Within DFT (PBEsol), hexagonal BeLiGe [P-6m2] is found to have a unit cell volume (3 atoms) of 40.08 Å³. orthorhombic SnSSe [I212121] was studied in PET-MAD-S 1.6 (machine-learned potential), where its unit cell volume equals 359.6 Å³ and its number of atoms in the cell equals 12.